Calculated properties

We ran r2SCAN on monoclinic BaSrAm2O6 (P2_1/m, No. 11) and found that its mean Bader effective charge QB of Ba is 1.56 e, its mean Bader effective charge QB of Sr is 1.62 e, its mean Bader effective charge QB of Am is 2.28 e and its mean Bader effective charge QB of O is -1.29 e.
When tetragonal Ti2MnFeRu4 (I4/mmm, No. 139) is calculated with r2SCAN (remark: without LO-TO splitting), the maximum zone-center phonon frequency (no LO-TO splitting) is 294 cm-1.
When hexagonal MgHgI2 (P6_3/mmc, No. 194) is calculated with PBEsol, the average volume per atom is 40.8 Å3/atom.
We ran MACE-MPA-0 (machine-learned potential) on rhombohedral Ga3In4As4Sb3 (R3m, No. 160) (+1% biaxial strain in the (0001) plane) and found that its average volume per atom is 30.2 Å3/atom.
When orthorhombic Ti2RhCu3 (Fddd, No. 70) is calculated with r2SCAN, the DOS at the Fermi level is 0.69 per eV per atom.
When monoclinic Sr2HoTaO6 (P2_1/c, No. 14) is calculated with r2SCAN, the C11 is 251 GPa, the C12 is 119 GPa, the C13 is 93.8 GPa, the C22 is 255 GPa, the C23 is 84.1 GPa and the C33 is 281 GPa.
When C2/m HgCdO2(100) covered by P6/mmm NbB2(11-20) is calculated with r2SCAN+rVV10 (remark: this method failed a lab check: work of separation), the work of separation (WoS) is 2.29 J/m^2.
We ran r2SCAN+rVV10 on the Sc(0001)/BaF2(111) (fluorite type) interface (remark: this method failed a lab check: a work of adhesion's change between two substrates) and found that its interfacial cleavage energy is 0.88 J/m^2, its adhesion energy Wad (capped at twice the metal's surface energy) is 0.88 J/m^2 and its contact angle θ is 114 deg.
When orthorhombic UBN (Cmcm, No. 63) is calculated with r2SCAN, the maximum integrated spin magnetization within an atomic sphere is 1.51 μB.
When a (10-14) slab of rhombohedral RbTmS2 (R-3m, No. 166) (terminated by S over RbTm) is calculated with r2SCAN+rVV10, the perpendicular relaxation of the outermost sulfur atoms away from the slab's central plane is 0.00 Å.
We ran r2SCAN on monazite lanthanum phosphate and found that its C11 is 252 GPa, its C12 is 74.2 GPa, its C13 is 71.1 GPa, its C22 is 207 GPa, its C23 is 69.6 GPa and its C33 is 183 GPa.
We ran r2SCAN on monoclinic LuP5O14 (C2/c, No. 15) and found that its per-atom electron population of the occupied Lu(5d) states is 1.1, its occupied Lu 5d band center relative to the valence band maximum is -3.72 eV, its per-atom electron population of the occupied Lu(4f) states is 14, its occupied Lu 4f band center relative to the valence band maximum is -1.25 eV, its per-atom electron population of the occupied P(3p) states is 1.1 and its occupied P 3p band center relative to the valence band maximum is -5.94 eV.
We ran HSE06 on C8H12Ag2N4O6S (C2/c) and found that its theoretical electronic band gap is 2.65 eV.
When orthorhombic Ca2PtSn3 (Fmmm, No. 69) is calculated with r2SCAN, the nearest-neighbour bond length d(Pt–Sn) is 2.58 Å, the nearest-neighbour bond length d(Ca–Pt) is 3.37 Å and the nearest-neighbour bond length d(Ca–Sn) is 3.37 Å.
When monoclinic Na3Ac2UTe6 (C2/m, No. 12) is calculated with r2SCAN+rVV10, the energy above the ground-state hull is 6 meV atom⁻¹, the cohesive energy Ec is 4.16 eV/atom, the ρ_calc is 6.00 g/cc and the E_form (SOC) is -1.463 eV/atom.
We ran HSE06 on N on O's site next to a vacancy of O in anatase TiO2 (I41/amd) (remark: N_O–v_O(+7) may not be converged; a level of N_O–v_O may be missing) and found that its metastable trap level Et − Ev (+7/+6) is 2.16 eV and its metastable trap depth Ec − Et (+7/+6) is 1.49 eV.
When monoclinic Zr10PdPt (C2/m, No. 12) is calculated with r2SCAN, the D(E) averaged from about 0.4 eV below to about 0.4 eV above EF is 1.143 states/eV per atom.
When tetragonal Ta2Pt9Cu (P4/mmm, No. 123) is calculated with r2SCAN, the B0 is 261 GPa.
When rhombohedral CaCo (R-3m, No. 166) is calculated with r2SCAN with spin–orbit coupling, the cobalt orbital moment m_orb for S ∥ a is 0.060 μB.
We ran r2SCAN+rVV10 on I-42d CuGaSe2(101) covered by Fm-3m BaF2(110), coincidence cell 2 and found that its work of separation (WoS) is 0.503 J/m^2, its shortest interatomic distance across the interface is 1.85 Å and its interface dipole Δ is -2.05 eV.
When holes in rhombohedral TeSe2 (R-3m, No. 166) is calculated with r2SCAN with spin–orbit coupling (remark: The undoped crystal's own electrons and holes change the coefficient by 10 μV/K or more up to 10¹⁹ per cm³ at 300 K, up to 10²⁰ at 600 K and up to 10²⁰ at 900 K, and the second set's often at heavier doping and lower temperature too. Those values, of which some even have their sign reversed, hang on the gap, and on giving electrons and holes the same relaxation time. r2SCAN usually makes a gap too narrow. HSE06 gives these bands a gap of 0.25 eV), the thermopower S with 1e+18 carriers/cm³ at 900 K is 3 μV K⁻¹, the thermopower S with 1e+19 carriers/cm³ at 900 K is 45 μV K⁻¹, the thermopower S with 1e+20 carriers/cm³ at 900 K is 281 μV K⁻¹ and the thermopower S with 1e+21 carriers/cm³ at 900 K is 202 μV K⁻¹.
We ran r2SCAN on orthorhombic CaNiTa2N4 (Cmcm, No. 63) and found that its interband imaginary permittivity ε″ at 3 eV is 12 and its interband imaginary permittivity ε″ at 5 eV is 4.8.
When orthorhombic NaAlO2 (sodium aluminate) (Pna2_1, No. 33) is calculated with r2SCAN, the nearest-neighbour bond length d(Al–O) is 1.76 Å and the nearest-neighbour bond length d(Na–O) is 2.30 Å.
We ran r2SCAN+rVV10 on ScInTe3 (R3m) and found that its ΔEf is -0.86 eV/atom.